| compound | space group | system | theory | remark | result |
|---|---|---|---|---|---|
| GaSe(0001) (P63/mmc) deposited on Te2O5(001) | - | - | r²SCAN+rVV10 | - | work of separation 0.185 J/m²; shortest interatomic distance across the interface 2.86 angstrom; interface dipole -0.0121 eV |
| monoclinic arsenic(III) telluride | - | - | r²SCAN + spin-orbit coupling | - | spin splitting ΔE_VB 0.00 meV; valence-band spin-splitting coefficient α 0.00 eV Å; spin splitting Δ_CB 0.00 meV; conduction band spin splitting parameter α_c 0.00 eV Å |
| Ga5Al7 | C2/m | (100) surface, 19.7 Å film | vdW-DF-cx | doubtful: it includes the strain energy of another functional's geometry | surface energy σ 0.9 J/m² |
| LaIn3Se6 | P21/m | - | HSE06 hybrid DFT | - | calculated VBM–CBM gap 1.0 eV |
| Rb2LiGaCl6 | P-3m1 | - | r²SCAN+rVV10 | - | average Bader charge of Rb 0.88 e; average Bader charge of Li 0.90 e; average Bader charge of Ga 1.68 e; average Bader charge of Cl -0.73 e |
| Ag2CuPt2O6 | C2/m | - | r2SCAN meta-GGA | - | elastic stiffness C11 195 GPa; elastic stiffness C12 78.2 GPa; elastic stiffness C13 70.6 GPa; elastic stiffness C22 183 GPa; elastic stiffness C23 76.5 GPa; elastic stiffness C33 227 GPa |
| β-Ga2O3 | C2/m | C on O's site next to interstitial Li | r2SCAN meta-GGA | - | E_b (positive = bound) for (C_O–Li_i)⁺ from C_O⁰ + Li_i⁺ 0.20 eV; E_b (positive = bound) for (C_O–Li_i)⁻ from C_O²⁻ + Li_i⁺ 1.20 eV |
| Na2Te(111) deposited on MgTe(10-10) | - | - | r²SCAN+rVV10 | - | work of separation 0.364 J/m²; shortest interatomic distance across the interface 2.94 angstrom; interface dipole -1.92 eV |
| Ba5V3O12F apatite | - | - | r2SCAN meta-GGA | - | average Bader charge of Ba 1.65 e; average Bader charge of V 2.22 e; average Bader charge of O -1.17 e; average Bader charge of F -0.86 e |
| Cr2Co5Ir | Amm2 | - | r²SCAN + spin-orbit coupling | - | magneto-crystalline anisotropy energy density K_MCA 1.84 MJ/m³; magnetocrystalline anisotropy energy 0.15 meV per magnetic atom; magnetocrystalline anisotropy field μ₀H_A 16 T; magnetic hardness parameter √(K/(μ₀M_s²)) 5.25; theoretical limit of the magnetic energy product (BH)_max 17 kJ/m³; net spin magnetization 0.29 T |
| La2CuSi2 | C2/m | - | r2SCAN meta-GGA | metallic, and in good metals electrons carry most of the heat | ratio of bulk to shear moduli (K/G) 1.35; speed of sound (longitudinal) 4.48 km s⁻¹; transverse speed of sound 2.74 km s⁻¹; average elastic wave velocity v_m 3.02 km s⁻¹; T_Debye 316 K; minimum lattice contribution to the thermal conductivity 0.68 W m-1 K-1 |
| Ba2MnB2O6 | C2/m | ferromagnetic (110) planes stacked antiferromagnetically | GGA-PBEsol | - | net magnetic moment μ 0.0 μB per atom |